Computed values

compound; space group; system; method; result
triclinic Nb1 O5 Sc2; P1, no. 1; -; r2SCAN meta-GGA; V/N 11.8 Å³/atom
rhombohedral Li1 Nb1 O6 Sc2; R3, no. 146; +1.5% (0001) biaxial strain; HSE06 hybrid DFT; calculated electronic band gap 5.51 eV
orthorhombic H5 Li7 O1; Cmcm, no. 63; -; r2SCAN meta-GGA; "average Bader charge of Li 0.87 e; average Bader charge of O -1.73 e; average Bader charge of H -0.87 e"
rhombohedral titanium disulphide (TiS2); R3m, no. 160; sheet, number of layers: 3; r2SCAN+D3(BJ); energy of cleavage 0.42 J m⁻²
orthorhombic Mg1 N6 Si2 Sr4; Fddd, no. 70; -; r2SCAN meta-GGA; electron effective mass m* 0.39 m₀
Na3Tl2Br5; C2/m; -; HSEsol; calculated electronic band gap 4.14 eV
CaIn6Ga2; C2/m; -; r2SCAN meta-GGA; stiffness coefficient c46 3.2 GPa
Tl2ZrS3; P21/m; (10-2) surface; r2SCAN+rVV10; γ_surf 0.29 J m⁻²
Fe2B2O5; P-1; -; r2SCAN+U; "average Bader charge of Fe 1.52 e; average Bader charge of B 2.42 e; average Bader charge of O -1.58 e"
cubic Be1 Se8 V4; F-43m, no. 216; -; r2SCAN meta-GGA; heat of formation -0.94 eV atom⁻¹
tetragonal La1 O1 Sb1 Zn1; P4/nmm, no. 129; Sb_O, at the allowed chemical potentials that minimize its formation energy; r2SCAN with HSE06 band edges; ΔHf (EF = E_VBM + Eg/2) 4.77 eV
tetragonal Co4 Pd1; I4/mmm, no. 139; -; MEAM (force field); min. optical phonon freq. at Γ (imag. as negative) 113.9 cm⁻¹
monoclinic Ir1 La2 Ni1 O6; P21/c, no. 14; -; r2SCAN+U; "Curie temperature TC 31 K; mean-field ordering temperature 59 K; asymptotic Curie temperature -44 K; width of the magnon spectrum 45 meV; magnon stiffness constant D 128 meV Å²; exchange stiffness 0.41 pJ/m"
hexagonal I7 Ta3 Te1; P63mc, no. 186; sheet, 1L nanosheet; rVV10; energy of cleavage 0.36 J m⁻²
cubic Ga1 In8 Pd3; Pm-3m, no. 221; -; r2SCAN meta-GGA; "volume-normalised absorption cross-section of a small spherical particle in water over 400–700 nm 11 μm²/μm³; volume-normalised absorption cross-section of a small spherical particle in water over 700–1350 nm 3.6 μm²/μm³"
tetragonal La2 P1 Se1; P4/mmm, no. 123; same cell size and shape as La2AsSe; optPBE-vdW; "DOS within ~0.2 eV of EF 0.445 states/eV per atom; mean Fermi velocity ⟨vF⟩ 5.867 10⁵ m/s; polarization-averaged intraband plasma energy 3.817 eV; unscreened plasma energy in the basal plane 3.807 eV; bare c-axis plasma frequency ωp,c 3.837 eV; ρ0λ averaged over transport directions 21.21 10⁻¹⁶ Ω m²"